Formula & Symmetry & System & Method & Result & experimental value \\
\hline
HfNiPd2 & P63/mmc, no. 194 & neutral missing Ni atom & DFT-r2SCAN & change in total supercell magnetisation on introducing a vacancy 0.00 μ_B & - \\
Ta5Cu & Cmmm, no. 65 & - & DFT-HSE06 & lowest zone-center optical phonon frequency (negative if imaginary) 78.76 cm-1 & - \\
TaAlGe & Fdd2, no. 43 & (010) slab & DFT-r2SCAN & surface energy γ 2.07 J m-2 & - \\
NaCe2Ag3S6 & C2/m & - & DFT-r2SCAN & volume per atom 21.8 Å³/atom & - \\
C9H11ClCuN6 & Pmn21, no. 31 & (100) slab, H termination above H and N, from the bulk band edges & DFT-HSE06 & surface electron affinity χ 2.09 eV & - \\
KLiPu2Cl8 & P2/m, no. 10 & - & r²SCAN+rVV10 & electron effective mass for density of states calculations 21 m0; CB effective density of states at 300 K 2.4e+21 cm⁻³; gap to the next-higher conduction band in the same spin channel 0.16 eV; density of states effective mass of holes 32 m0; valence band effective density of states Nv at 300 K 4.6e+21 cm⁻³; spacing between the uppermost valence band and the next one of like spin 0.10 eV & - \\
SrPdCu2Si & Imm2, no. 44 & - & DFT-r2SCAN & average net Bader charge per Sr atom 1.40 e; average net Bader charge per Pd atom -0.84 e; average net Bader charge per Cu atom -0.27 e; average net Bader charge per Si atom -0.01 e & - \\
Sc4Bi2SbSe & P2/m, no. 10 & - & r²SCAN+rVV10 & dNN(Sc–Se) 2.83 Å; dNN(Sc–Sb) 2.88 Å; dNN(Sc–Bi) 2.94 Å & - \\
FeCo2NiN & P4/mmm, no. 123 & - & DFT-r2SCAN & heat of formation -0.02 eV atom⁻¹ & - \\
La3Si2O & C2/c, no. 15 & (111) slab & DFT-r2SCAN & surface energy γ 0.77 J m-2 & - \\
GaAlSbAs & Pmm2, no. 25 & - & HSEsol & calculated direct band gap 0.898 eV; median of the optical transition energies 4.211 eV & - \\
BaU2O7 & I41/amd & - & DFT-r2SCAN & electron band mass 15.00 m0 & - \\
lanthanum sulfofluoride & P63/mmc, no. 194 & - & DFT-r2SCAN & convex hull distance ΔE_hull 107 meV/atom; crystal binding energy relative to isolated atoms 5.94 eV atom⁻¹; density ρ 4.47 g/cm^3 & LaSF (tetragonal PbFCl type, P4/nmm): density = 5.581 g/cm³ (X-ray density) \\
LiAgGa2S4 & I-4, no. 82 & at the lattice parameters of LiAgGa2Se4 & DFT-PBEsol & lowest zone-center optical phonon frequency (negative if imaginary) 54.81 cm-1; mean electronic dielectric constant ε∞ 6.121; isotropically averaged refractive index n(λ → ∞) 2.474 & - \\
Ba2RuN2 & I4/mmm, no. 139 & - & DFT-HSE06 & calculated electronic band gap 0.38 eV & - \\
AgAl2Te3I & Cm, no. 8 & - & r²SCAN+rVV10 & electron band mass 0.39 m0 & - \\